Formula, Space group, System, Theory, Remark, Result
LaAg2BiO2S2, P4mm, -, DFT-r2SCAN, -, per-atom electron population of the occupied Bi(6s) states 1.8; centroid of the occupied Bi 6s PDOS (E_VBM = 0) -9.25 eV; per-atom electron population of the occupied Bi(6p) states 1.4; centroid of the occupied Bi 6p PDOS (E_VBM = 0) -4.16 eV; per-atom electron population of the occupied O(2p) states 4.8; centroid of the occupied O 2p PDOS (E_VBM = 0) -3.14 eV
hexagonal Ag3Ni2O4, "P6_3/mmc, No. 194", -, DFT-r2SCAN, -, real part of the dielectric function at 633 nm 4.5; imaginary part of the dielectric function at 633 nm 8.6
AlReO4, C2/m, -, DFT-r2SCAN, -, formation energy per atom -2.4 eV/atom
hexagonal Mn4InC2As, "P-6m2, No. 187", -, DFT-r2SCAN, -, average atomic basin volume of manganese from Bader analysis 9.7 Å^3; average atomic basin volume of indium from Bader analysis 20.5 Å^3; average atomic basin volume of carbon from Bader analysis 10.2 Å^3; average atomic basin volume of arsenic from Bader analysis 17.2 Å^3
tetragonal MgAg2SiSe4, "I-42m, No. 121", +3% axial strain in the [001] direction, PET-MAD-S 1.6 (machine-learned potential), -, mean atomic volume 25 A^3/atom
rhombohedral BaBi2S4, "R-3m, No. 166", -, mBEEF, doubtful: it includes the strain energy of another functional's geometry, formation energy per atom -0.9 eV/atom
rhombohedral NiIr3, "R-3m, No. 166", -, DFT-r2SCAN, -, electric field gradient asymmetry η at the nickel nucleus 0.00
orthorhombic Co6PdRu, "Pmm2, No. 25", -, DFT-r2SCAN, -, density of electronic states g(E) within roughly 0.2 eV on either side of the Fermi level 0.863 states/eV per atom; spin polarisation near the Fermi level -52.64 %; largest on-site spin moment 1.965 Bohr magnetons
monoclinic Hg3AsO4, "P2_1/c, No. 14", -, DFT-r2SCAN, -, energy above the convex hull 0.0 meV per atom; E_coh per atom 2.77 eV/atom; ρ 8.82 g/cc; formation energy per atom including spin-orbit coupling -0.817 eV/atom
orthorhombic Sc7Pd2Se2(100) surface, "Imm2, No. 44", Sc7Pd2Se2 termination above Sc7Pd2Se2, DFT-r2SCAN, -, out-of-plane displacement of outer palladium atoms (positive away from the slab centre) -0.13 angstrom
trigonal CsNiScBr6, "P312, No. 149", -, r²SCAN+U+rVV10, -, valence-band hole effective mass within the ab plane 2.4 m₀; effective mass of holes in the c direction 24 m₀
orthorhombic rubidium difluorophosphate, "Pnma, No. 62", holes, r²SCAN + spin-orbit coupling, "The holes are so heavy that they may hop rather than move in bands, which the calculation assumes", absolute Seebeck coefficient S(T = 300 K) at doping level N = 1e+18 cm⁻³ 777 uV/K; absolute Seebeck coefficient S(T = 300 K) at doping level N = 1e+19 cm⁻³ 578 uV/K; absolute Seebeck coefficient S(T = 300 K) at doping level N = 1e+20 cm⁻³ 380 uV/K; absolute Seebeck coefficient S(T = 300 K) at doping level N = 1e+21 cm⁻³ 178 uV/K
cubic CuCr5Se8, "F-43m, No. 216", -, WC, -, density of electronic states g(E) within roughly 0.4 eV on either side of the Fermi level 0.306 states/eV per atom; spin polarisation near the Fermi level 93.53 %; largest on-site spin moment 3.481 Bohr magnetons
rhombohedral Nb2V3Fe, "R-3m, No. 166", +1.5% isotropic strain within the (0001) plane, DFT-HSE06, -, "strain energy 5.645 meV per atom; average in-plane normal stress (+ tensile, − compressive) 4.249 GPa"
tetragonal Hf2MnPt, "P4/mmm, No. 123", -, DFT-r2SCAN, -, real part of the dielectric function at 633 nm -4.0; imaginary part of the dielectric function at 633 nm 15
cubic PbTe2, "Pa-3, No. 205", electrons, HSE06 + spin-orbit coupling, -, absolute Seebeck coefficient S(T = 900 K) at doping level N = 1e+18 cm⁻³ 74 uV/K; absolute Seebeck coefficient S(T = 900 K) at doping level N = 1e+19 cm⁻³ 35 uV/K; absolute Seebeck coefficient S(T = 900 K) at doping level N = 1e+20 cm⁻³ -201 uV/K; absolute Seebeck coefficient S(T = 900 K) at doping level N = 1e+21 cm⁻³ -138 uV/K